Calculated properties

r2SCAN+rVV10 gives AgIn5Se8 in P-42m (for T = 300 K) a κ_L along a in a single 100 nm grain of 1.7 W/m-K, an intragrain lattice thermal conductivity along b for a grain size of 100 nm of 1.7 W/m-K and a lattice thermal conductivity along the c axis within a single 100 nm grain of 0.51 W/m-K.

r2SCAN+rVV10 predicts that YTeF in P4/nmm (for T = 300 K) has a κ_L along a in a single 100 nm grain of 2.1 W/m-K, an intragrain lattice thermal conductivity along b for a grain size of 100 nm of 2.1 W/m-K and a lattice thermal conductivity along the c axis within a single 100 nm grain of 0.88 W/m-K.

r2SCAN+rVV10 predicts that TlBaAsS4 in P21/m (for T = 300 K) has a κ_L along a in a single 100 nm grain of 0.35 W/m-K, an intragrain lattice thermal conductivity along b for a grain size of 100 nm of 0.54 W/m-K and a lattice thermal conductivity along the c axis within a single 100 nm grain of 0.35 W/m-K.

r²SCAN gives type-IV clathrate Si in P6/mmm (at 600 K) a κ_L along a in a single 100 nm grain of 6.8 W/m-K, an intragrain lattice thermal conductivity along b for a grain size of 100 nm of 6.8 W/m-K and a lattice thermal conductivity along the c axis within a single 100 nm grain of 7.0 W/m-K.

r²SCAN predicts that CuBe2GaS4 in I-42m (for T = 600 K) has a κ_L along a in a single 100 nm grain of 5.6 W/m-K, an intragrain lattice thermal conductivity along b for a grain size of 100 nm of 5.6 W/m-K and a lattice thermal conductivity along the c axis within a single 100 nm grain of 3.4 W/m-K.

r²SCAN predicts that Ca3RuO6 in P21/c (for T = 300 K) has a κ_L along a in a single 100 nm grain of 2.4 W/m-K, an intragrain lattice thermal conductivity along b for a grain size of 100 nm of 2.3 W/m-K and a lattice thermal conductivity along the c axis within a single 100 nm grain of 2.6 W/m-K.

r²SCAN predicts that AuGaS2 in Cc (for T = 600 K) has a κ_L along a in a single 100 nm grain of 1.2 W/m-K, an intragrain lattice thermal conductivity along b for a grain size of 100 nm of 0.61 W/m-K and a lattice thermal conductivity along the c axis within a single 100 nm grain of 0.78 W/m-K.

r2SCAN+U gives Mg2NiTa2O8 in C2/c (for T = 600 K) a κ_L along a in a single 100 nm grain of 2.1 W/m-K, an intragrain lattice thermal conductivity along b for a grain size of 100 nm of 2.5 W/m-K and a lattice thermal conductivity along the c axis within a single 100 nm grain of 3.0 W/m-K.

r²SCAN gives lanthanum tantalate in P2/c (for T = 600 K) a κ_L along a in a single 100 nm grain of 2.8 W/m-K, an intragrain lattice thermal conductivity along b for a grain size of 100 nm of 2.1 W/m-K and a lattice thermal conductivity along the c axis within a single 100 nm grain of 2.9 W/m-K.

r²SCAN predicts that Sr3Al3NbSi2O14 in P321 (for T = 600 K) has a κ_L along a in a single 100 nm grain of 1.6 W/m-K, an intragrain lattice thermal conductivity along b for a grain size of 100 nm of 1.6 W/m-K and a lattice thermal conductivity along the c axis within a single 100 nm grain of 1.9 W/m-K.

r2SCAN+U predicts that LiSrFeF6 in P21/c (for T = 300 K) has a κ_L along a in a single 100 nm grain of 1.5 W/m-K, an intragrain lattice thermal conductivity along b for a grain size of 100 nm of 1.3 W/m-K and a lattice thermal conductivity along the c axis within a single 100 nm grain of 1.2 W/m-K.

r2SCAN+rVV10 predicts that Sc3In3HfSe8 in R-3m (for T = 300 K) has a κ_L along a in a single 100 nm grain of 0.90 W/m-K, an intragrain lattice thermal conductivity along b for a grain size of 100 nm of 0.90 W/m-K and a lattice thermal conductivity along the c axis within a single 100 nm grain of 0.35 W/m-K.

r2SCAN+rVV10 predicts that Al2SnTe in I-42d (for T = 300 K) has a κ_L along a in a single 100 nm grain of 7.1 W/m-K, an intragrain lattice thermal conductivity along b for a grain size of 100 nm of 7.1 W/m-K and a lattice thermal conductivity along the c axis within a single 100 nm grain of 5.8 W/m-K.

r²SCAN gives Ba4PtTi2O10 in Cmce (for T = 300 K) a κ_L along a in a single 100 nm grain of 2.0 W/m-K, an intragrain lattice thermal conductivity along b for a grain size of 100 nm of 1.2 W/m-K and a lattice thermal conductivity along the c axis within a single 100 nm grain of 1.7 W/m-K.

r²SCAN predicts that Sb3O4F in P21/c (at 600 K) has a κ_L along a in a single 100 nm grain of 0.87 W/m-K, an intragrain lattice thermal conductivity along b for a grain size of 100 nm of 0.73 W/m-K and a lattice thermal conductivity along the c axis within a single 100 nm grain of 0.87 W/m-K.

r2SCAN+U predicts that h-indium manganite in P63cm (for T = 300 K) has a κ_L along a in a single 100 nm grain of 3.6 W/m-K, an intragrain lattice thermal conductivity along b for a grain size of 100 nm of 3.6 W/m-K and a lattice thermal conductivity along the c axis within a single 100 nm grain of 4.8 W/m-K.

r²SCAN predicts that calcite-type cadmium carbonate (for T = 300 K) has a κ_L along a in a single 100 nm grain of 3.5 W/m-K, an intragrain lattice thermal conductivity along b for a grain size of 100 nm of 3.5 W/m-K and a lattice thermal conductivity along the c axis within a single 100 nm grain of 3.1 W/m-K.

r²SCAN predicts that BaAl4S7 in Pmn21 (at 600 K) has a κ_L along a in a single 100 nm grain of 0.56 W/m-K, an intragrain lattice thermal conductivity along b for a grain size of 100 nm of 0.72 W/m-K and a lattice thermal conductivity along the c axis within a single 100 nm grain of 0.90 W/m-K.

r²SCAN gives YBiO3 in R-3 (for T = 300 K) a κ_L along a in a single 100 nm grain of 2.5 W/m-K, an intragrain lattice thermal conductivity along b for a grain size of 100 nm of 2.5 W/m-K and a lattice thermal conductivity along the c axis within a single 100 nm grain of 2.2 W/m-K.

r²SCAN gives double perovskite Sr2ScSbO6 in P21/c (for T = 600 K) a κ_L along a in a single 100 nm grain of 1.8 W/m-K, an intragrain lattice thermal conductivity along b for a grain size of 100 nm of 1.9 W/m-K and a lattice thermal conductivity along the c axis within a single 100 nm grain of 1.7 W/m-K.

r²SCAN predicts that Th2N2Se in P-3m1 (for T = 300 K) has a κ_L along a in a single 100 nm grain of 11 W/m-K, an intragrain lattice thermal conductivity along b for a grain size of 100 nm of 11 W/m-K and a lattice thermal conductivity along the c axis within a single 100 nm grain of 4.2 W/m-K.

r²SCAN gives LiAlSi2O6 in C2/c (for T = 300 K) a κ_L along a in a single 100 nm grain of 3.1 W/m-K, an intragrain lattice thermal conductivity along b for a grain size of 100 nm of 3.2 W/m-K and a lattice thermal conductivity along the c axis within a single 100 nm grain of 5.3 W/m-K.

r2SCAN+U predicts that brownmillerite La2Co2O5 (for T = 300 K) has a κ_L along a in a single 100 nm grain of 2.0 W/m-K, an intragrain lattice thermal conductivity along b for a grain size of 100 nm of 1.5 W/m-K and a lattice thermal conductivity along the c axis within a single 100 nm grain of 2.2 W/m-K.

r²SCAN gives MgBe2S3 in Cc (at 600 K) a κ_L along a in a single 100 nm grain of 6.3 W/m-K, an intragrain lattice thermal conductivity along b for a grain size of 100 nm of 6.1 W/m-K and a lattice thermal conductivity along the c axis within a single 100 nm grain of 6.3 W/m-K.

r²SCAN predicts that InAlO3 in R-3 (for T = 600 K) has a κ_L along a in a single 100 nm grain of 4.3 W/m-K, an intragrain lattice thermal conductivity along b for a grain size of 100 nm of 4.3 W/m-K and a lattice thermal conductivity along the c axis within a single 100 nm grain of 4.1 W/m-K.

r²SCAN gives Zn3Ga2Cr12S24 in I-4m2 (for T = 600 K) a κ_L along a in a single 100 nm grain of 4.4 W/m-K, an intragrain lattice thermal conductivity along b for a grain size of 100 nm of 4.4 W/m-K and a lattice thermal conductivity along the c axis within a single 100 nm grain of 2.9 W/m-K.

r2SCAN+rVV10 gives KMnBi in P4/nmm (for T = 300 K) a κ_L along a in a single 100 nm grain of 2.1 W/m-K, an intragrain lattice thermal conductivity along b for a grain size of 100 nm of 2.1 W/m-K and a lattice thermal conductivity along the c axis within a single 100 nm grain of 0.69 W/m-K.

r2SCAN+U predicts that orthorhombic LaFeO3 in Pnma (at 600 K) has a κ_L along a in a single 100 nm grain of 2.0 W/m-K, an intragrain lattice thermal conductivity along b for a grain size of 100 nm of 2.2 W/m-K and a lattice thermal conductivity along the c axis within a single 100 nm grain of 2.3 W/m-K.

r²SCAN predicts that AlCrSe3 in Pnma (for T = 300 K) has a κ_L along a in a single 100 nm grain of 2.2 W/m-K, an intragrain lattice thermal conductivity along b for a grain size of 100 nm of 13 W/m-K and a lattice thermal conductivity along the c axis within a single 100 nm grain of 2.4 W/m-K.

r²SCAN gives Sr2CuF6 in Cmce (at 300 K) a κ_L along a in a single 100 nm grain of 1.8 W/m-K, an intragrain lattice thermal conductivity along b for a grain size of 100 nm of 2.1 W/m-K and a lattice thermal conductivity along the c axis within a single 100 nm grain of 2.0 W/m-K.

r²SCAN gives Ca3GeO in Pnma (for T = 300 K) a κ_L along a in a single 100 nm grain of 2.7 W/m-K, an intragrain lattice thermal conductivity along b for a grain size of 100 nm of 2.4 W/m-K and a lattice thermal conductivity along the c axis within a single 100 nm grain of 2.6 W/m-K.

r2SCAN+U gives MnTi(BO3)2 in R-3 (at 300 K) a κ_L along a in a single 100 nm grain of 7.6 W/m-K, an intragrain lattice thermal conductivity along b for a grain size of 100 nm of 7.6 W/m-K and a lattice thermal conductivity along the c axis within a single 100 nm grain of 4.5 W/m-K.